Au2Pb on BeTe(110) | r2SCAN with HSE06 band edges (remark: this method failed its lab check) | n-type SBH: 1.80 eV | p-type SBH: 0.61 eV
BaP₈ (space group P1̄), Se_P defect, 2i, frac. coords. 0.1 0.38 0.67, growth conditions minimizing the defect's E_form | r2SCAN with HSE06 band edges | defect formation energy ΔHD,q (q = +1, EF = EV): 0.80 eV | defect formation energy ΔHD,q (q = 0, EF = EV): 1.67 eV | defect formation energy ΔHD,q (q = -1, EF = EV): 2.65 eV
Fe4CoGe2 (space group R-3m) | r²SCAN | formation energy from the elements: 0.0 eV/atom
Li₃PSe₄ (space group Pmn2₁) | HSE | wavenumber of the lowest-lying optical phonon at the Brillouin zone centre (negative if imaginary): 44.89 cm^-1
Ru₃RhSb₉Te₃ (space group R3), temperature: 300, grain: 50 | Boltzmann equation in PET-MAD, on a structure that the potential relaxed and DFT didn't | coherence fraction κC/κL at 300 K (MLIP, BTE): 1.18 % | fractional four-phonon scattering rate Γ4/Γ_tot of heat-carrying phonons at 300 K from the Boltzmann transport equation (BTE) using an ML interatomic potential: 3.2 % | Λ50 at 300 K (phonon BTE, MLIP): 205.3 nm | κph(300 K) along a from Boltzmann transport with a machine-learned force field: 10.74 W/(m K) | MLIP-based phonon thermal conductivity in the b direction at 300 K from Boltzmann transport theory: 10.74 W/(m K) | MLIP-based BTE lattice thermal conductivity along c at 300 K: 11.45 W/(m K)
rocksalt CaPo, valence-band holes | r2SCAN with spin–orbit coupling (remark: The undoped crystal's own electrons and holes change the coefficient by 10 μV/K or more up to 10¹⁸ per cm³ at 900 K, and the second set's often at heavier doping and lower temperature too. Those values hang on the gap, and on giving electrons and holes the same relaxation time. r2SCAN usually makes a gap too narrow. HSE06 gives these bands a gap of 1.21 eV) | Seebeck coefficient at 300 K and a carrier concentration of 1e+18 cm⁻³: 400 μV/K | Seebeck coefficient at 300 K and a carrier concentration of 1e+19 cm⁻³: 210 μV/K | Seebeck coefficient at 300 K and a carrier concentration of 1e+20 cm⁻³: 69 μV/K
LaSc₅Al₃ (space group P6₃/mcm) | r²SCAN | perceptual lightness L*: 75 | a* value: 1 | colour coordinate b*: -2 | C*ab: 2
MgZrN₂ (space group R3̄m), +2% (0001) biaxial strain, out-of-plane dimension fixed | r²SCAN | mean nearest-neighbor separation: 2.266 Å | minimum distance from Mg to its nearest neighbors: 2.324 Å | maximum distance from Mg to its first-shell neighbors: 2.324 Å
LiLa₂FeO₆(112̄0) surface (space group R3̄) | r²SCAN | specific surface energy: 1.1 J/m^2
SrPdSn₂ (space group Cmcm) | r²SCAN | calculated energy gap: 0.0 eV
Fe₁₂Rh (space group R3̄) | r²SCAN | maximum atomic magnetic moment μ_max: 2.89 Bohr magnetons | saturation magnetisation μ_0M_s: 2.49 T | absolute value of the spin polarization at EF: 62 % | E(lowest non-FM order) − E(FM): 136 meV per magnetic atom
PrNiSi₂ (space group Cmcm) | r²SCAN | reflectivity at 450 nm: 46 % | reflectivity at 550 nm: 48 % | reflectivity at 633 nm: 50 % | reflectivity at 650 nm: 50 %
KAgPo (space group P4/nmm) | r2SCAN+rVV10 | density of states effective mass for electrons: 0.091 m_0 | conduction-band effective DOS at 300 K: 6.9e+17 cm^-3 | CB1–CB2 separation: 1.18 eV | effective hole mass: 0.55 m_0 | density of states effective mass of holes: 1.5 m_0 | effective density of states in the valence band at 300 K: 4.6e+19 cm^-3
HgGeS (space group Pmmn), valence-band holes | HSE06 with spin–orbit coupling | Seebeck coefficient at 600 K and a carrier concentration of 1e+18 cm⁻³: -5 μV/K | Seebeck coefficient at 600 K and a carrier concentration of 1e+19 cm⁻³: -3 μV/K | Seebeck coefficient at 600 K and a carrier concentration of 1e+20 cm⁻³: 9 μV/K | Seebeck coefficient at 600 K and a carrier concentration of 1e+21 cm⁻³: 29 μV/K
Ba₃Pd₃Zn (space group Cmcm) | r²SCAN | reflectivity at 450 nm: 41 % | reflectivity at 550 nm: 45 % | reflectivity at 633 nm: 47 % | reflectivity at 650 nm: 47 %
Ra₂SrSe₃ (space group P3̄m1), Ra_Sr defect, under the most favorable growth conditions for the defect | r2SCAN+rVV10 with HSE06 band edges | defect formation energy E^f for a mid-gap Fermi level: 0.04 eV
Sc₄FeIn (space group C2/c) | r²SCAN | Sc 3d PDOS per atom integrated over occupied states: 1.8 | centre of gravity of the occupied Sc 3d states with respect to the Fermi energy: -1.31 eV | Fe 3d PDOS per atom integrated over occupied states: 6.9 | centre of gravity of the occupied Fe 3d states with respect to the Fermi energy: -2.23 eV | In 5s PDOS per atom integrated over occupied states: 1.3 | centre of gravity of the occupied In 5s states with respect to the Fermi energy: -5.80 eV
Na₃SbO₄ (space group P4̄3n) | MACE-MPA-0 (machine-learned potential) | longitudinal acoustic velocity (polycrystalline average): 4.527 km/s | polycrystalline transverse sound velocity: 2.287 km/s | θD from the mean sound velocity: 305.5 K
La3CoCu (space group P-1) | r²SCAN | average QTAIM charge of La: 0.87 e | average QTAIM charge of Co: -1.36 e | average QTAIM charge of Cu: -1.26 e
Sc₃Zr₂NbN₆ (space group C2/m) | r²SCAN | N 2p PDOS per atom integrated over occupied states: 4.2 | centre of gravity of the occupied N 2p states with respect to the Fermi energy: -4.77 eV
LaYb₂N₃ (space group R3̄m) | r²SCAN | density ρ: 9.79 g/cm3 | energy relative to competing phases: 46 meV/atom | cohesive energy (E_coh): 5.23 eV/atom | density of states at the Fermi level: 0.27 per eV per atom
Ti₂Mn₂Co₂GeSi (space group P4̄m2) | r²SCAN | EFG tensor eigenvalue Vzz for Mn: -0.138 ×10²¹ V/m² | manganese electric field gradient (EFG) asymmetry parameter: 0.46 | magnitude of the Mn quadrupole coupling constant: 1.10 MHz | position of the highest-frequency peak in the manganese NQR spectrum: 0.318 MHz | EFG tensor eigenvalue Vzz for Co: -0.32 ×10²¹ V/m² | cobalt electric field gradient (EFG) asymmetry parameter: 0.72
CaZn3Al (space group I4mm) | GGA-PBEsol | DOS within ~0.2 eV of EF: 0.418 states/eV per atom | Drude ħω_p (rms average over x, y and z): 6.805 eV | basal-plane Drude plasma energy ħω_p: 6.566 eV | ħω_p,c: 7.258 eV | direction-averaged ρλ: 9.782 10⁻¹⁶ Ω m² | resistivity–mean free path product in the basal plane: 9.910 10⁻¹⁶ Ω m²
CrRh (space group Cmmm) | r²SCAN | EFG tensor eigenvalue Vzz for Cr: 0.52 ×10²¹ V/m² | chromium electric field gradient (EFG) asymmetry parameter: 0.77 | magnitude of the Cr quadrupole coupling constant: 1.88 MHz | position of the highest-frequency peak in the chromium NQR spectrum: 1.03 MHz | EFG tensor eigenvalue Vzz for Rh: -1.78 ×10²¹ V/m² | rhodium electric field gradient (EFG) asymmetry parameter: 0.35
Ag₃Au₄Ga₂ (space group C2/m) | r²SCAN | unscreened plasma energy of the conduction electrons: 7.21 eV | smallest principal value of unscreened ħω_p: 6.54 eV | −Re(ε)/Im(ε) at a wavelength of 633 nm: 1.8 | solar absorptance αs (opaque): 21 % | T_lum (film thickness 10 nm): 34 % | width of the energy range where the principal components of Re ε differ in sign: 0.00 eV
LuTi₂Ga₄ (space group I4/mmm), +3.6% [001] uniaxial strain | PET-OMAD-S (machine-learned potential) | elastic strain energy: 6.250 meV/atom | uniaxial stress σ (positive in tension): 3.424 GPa
Fr₂LiPuBr₆ (space group Fm3̄m) | HSE | calculated smallest direct gap: 3.49 eV
Rb₃SbTe₄ (space group Cmc2₁) | r2SCAN+rVV10 | cell volume per atom: 42 Å³/atom
zinc tin phosphide (110)/La₂TiO₅(001) junction | r2SCAN+rVV10 with HSE06 band edges | VBM of ZnSnP₂ relative to La₂TiO₅: 2.69 eV | CBM of ZnSnP₂ relative to La₂TiO₅: -0.69 eV
SrCu₂O₃ (space group Pmmn), +1.6% (010) biaxial strain, out-of-plane dimension fixed | v2-sregTM | DOS within ~0.4 eV of EF: 0.304 states/eV per atom
La2Ni4Zn5 (space group Fmmm) | r²SCAN | closest Ni–Zn contact distance: 2.44 Å | closest La–Ni contact distance: 2.95 Å
Zn₂SSe (space group I4̄2d) | r²SCAN | cell volume per atom: 21 Å³/atom